Calculations on the point defect V_Zn in ZnY2O4 (space group C2/m) with r2SCAN with HSE06 band edges yield a transition level above valence band (+2/+1) of 0.85 eV, a transition level below conduction band (+2/+1) of 3.78 eV, a transition level above valence band (-1/-2) of 1.67 eV and a transition level below conduction band (-1/-2) of 2.96 eV. With MACE-MPA-0 (machine-learned potential), we obtain for Zr8Sc (space group P6/mmm) a lowest optical phonon at the zone centre (negative if imaginary) of 70.57 cm⁻¹. Calculations on CdNaPO4 (space group Pnma) with r2SCAN meta-GGA yield a gap slope with pressure of 59.3 meV/GPa, a calculated gap slope with log volume of -5.19 eV, a calculated least direct gap slope with log volume of -5.19 eV and a hydrostatic bulk modulus of 87.4 GPa. With HSE06 hybrid DFT, we obtain for Hf3SiO8(110) surface (space group P-43m) (terminated by 2 O, with 2 Hf beneath, from the bulk band edges) a surface electron affinity of 1.8 eV. Calculations on zircon-type VDyO4 with r2SCAN meta-GGA yield a rms displacement along one axis at 298 K (Dy) of 0.067 Å, a rms displacement along one axis at 298 K (V) of 0.066 Å and a rms displacement along one axis at 298 K (O) of 0.095 Å. Calculations on AuAgHf (space group I4mm) with r2SCAN meta-GGA yield an absorption of a small sphere in water (400 to 700 nm) of 13 μm²/μm³ and an absorption of a small sphere in water (700 to 1350 nm) of 5.3 μm²/μm³. With r2SCAN meta-GGA, we obtain for MgZrB2O6 (space group R-3) (at 300 K) a lattice thermal conductivity of 9.2 W/(m K), an isotopically pure lattice thermal conductivity of 9.5 W/(m K), a lattice thermal conductivity in 100 nm grains of 6.3 W/(m K), a lattice thermal diffusivity of 3.5 mm²/s, an isochoric heat capacity of 2.62 MJ/(m³ K) and a heat capacity weighted anharmonic linewidth percent of frequency of 1.2. With HISS, we obtain for InLi5F8 (space group I-4m2) a volume of 9 Å³ per atom. Calculations on U2AgRb2S6 (space group C2/m) with r2SCAN+rVV10 yield a magnetisation of 0.11 T. Calculations on In2Zn2O5 (space group P63/mmc) with r2SCAN meta-GGA yield an energy above hull of 97 meV/atom, a cohesive energy of 4.10 eV/atom and a density of 6.30 g/cm³. Calculations on AuRbH (space group Cmmm) with r2SCAN+rVV10 yield an electron mass (along b) of 0.26 m_e, an electron mass (along a) of 0.48 m_e and an electron mass (along c) of 0.48 m_e. Calculations on non-crystalline Si59B5N36 (at.%, mass density 2.596 g cm⁻³) with r2SCAN+rVV10 (remark: a learned potential made the glass; this method failed its lab check; its conductivities tend to be low) yield a Allen-Feldman thermal conductivity at 300 K of 0.914 W/(m K) and a thermal diffusivity at 300 K of 0.488 mm²/s. With r2SCAN+U+rVV10, we obtain for VTlI4 (space group P-1) a volume of 37 Å³ per atom. With MACE-MPA-0+D3(BJ) (machine-learned potential), we obtain for ThLiNSe (space group R-3m) (+2.25% shear strain between [11-20] and [1-100]) (remark: without LO-TO splitting) a highest zone-center phonon of 553 cm⁻¹. With r2SCAN meta-GGA, we obtain for In3Mg5K2 (space group I4/mmm) a width of hyperbolic range of 0.43 eV and a mean interband ε2 from 800 to 2500 nm of 26. With r2SCAN meta-GGA, we obtain for Pt4Y3Si4 (space group Immm) a states at Fermi level with spin-orbit coupling of 0.31 per eV per atom and a cohesive energy with spin-orbit coupling of 5.83 eV/atom. Calculations on Y4ScS4 (space group I4/m) with r2SCAN meta-GGA yield a field gradient Vzz (S) of 0.56 ×10²¹ V/m², a field gradient's asymmetry (S) of 0.87, a quadrupole coupling size (S) of 0.943 MHz and a highest NQR line (S) of 0.527 MHz. With r2SCAN meta-GGA, we obtain for FeNb2Ge2 (space group C2/m) a formation energy of -0.3 eV per atom. Calculations on Fe5VNb2B2 (space group P4/mbm) with r2SCAN meta-GGA yield a plasma frequency of 2.59 eV, a rms Fermi velocity of 2.73 ×10⁵ m/s, a resistivity times mean free path of 22.4 ×10⁻¹⁶ Ω m², a lowest plasma frequency of 1.37 eV, a highest plasma frequency of 4.05 eV and a resistivity times mean free path along best axis of 10.0 ×10⁻¹⁶ Ω m². With r2SCAN meta-GGA, we obtain for AlLaTe2 (space group Pm) a volume of 30 Å³ per atom. Calculations on Al3GaS4Se2 (space group Cm) with PET-OMat-S (machine-learned potential) yield a transverse speed of sound in a polycrystal of 2.724 km/s and an elastic Debye temperature of 304.7 K. With r2SCAN with HSE06 band edges, we obtain for the point defect O_i in Bi2BaO6 (space group P-31m) (in equilibrium with the phases into which the crystal would decompose) a formation energy with Fermi level at valence band top (charge +4) of -2.39 eV, a formation energy with Fermi level at valence band top (charge +3) of -2.33 eV, a formation energy with Fermi level at valence band top (charge +1) of -0.43 eV, a formation energy with Fermi level at valence band top (charge 0) of 1.28 eV, a formation energy with Fermi level at valence band top (charge -1) of 4.70 eV and a formation energy with Fermi level at valence band top (charge -2) of 7.71 eV. With r2SCAN meta-GGA, we obtain for TiNb2Mo (space group P4/mmm) a magnetic moment of 0.0 μB per atom. Calculations on InV6Ge (space group Pm-3) with r2SCAN meta-GGA yield a magnetic moment of 0.0 μB per atom. With r2SCAN meta-GGA, we obtain for NbLi4O5 (space group P1) a formation energy of -2.4 eV per atom. Calculations on NaGaWO5 (space group C2/c) with HSE06 hybrid DFT yield a calculated least direct gap of 3.89 eV, a calculated band gap with spin-orbit coupling of 3.82 eV and a calculated least direct gap with spin-orbit coupling of 3.82 eV. Calculations on the point defect O_As in SnBe2GeAs4 (space group I-4) with r2SCAN with HSE06 band edges yield an emission width at 300 K (electron capture at charge 0) of 0.41 eV. Calculations on InZn3Sr3 (space group Cmcm) with r2SCAN meta-GGA yield a colour CIELAB (L*) of 83, a colour CIELAB (a*) of 2, a colour CIELAB (b*) of 4 and a colour CIELAB (C*) of 5. Calculations on FrAgF5 (space group C2/m) with HSE06 hybrid DFT yield a lowest optical phonon at the zone centre (negative if imaginary) of 33.93 cm⁻¹. Calculations on Al2IrSc8 (space group Immm) with r2SCAN meta-GGA yield a nearest neighbours (Sc–Ir) of 2.59 Å, a nearest neighbours (Sc–Al) of 3.02 Å and a nearest neighbours (Sc–Sc) of 3.06 Å. Calculations on Sn6CuTi10 (space group P-31m) with r2SCAN meta-GGA (remark: metallic, and in good metals electrons carry most of the heat) yield a bulk over shear modulus of 2.48, a longitudinal sound speed of 5.10 km/s, a transverse sound speed of 2.61 km/s, a mean sound speed of 2.93 km/s, a Debye temperature of 329 K and a minimum lattice thermal conductivity of 0.82 W/(m K). Calculations on In4GeS3 (space group Pmmn) with r2SCAN+rVV10 yield a density of 5.13 g/cm³.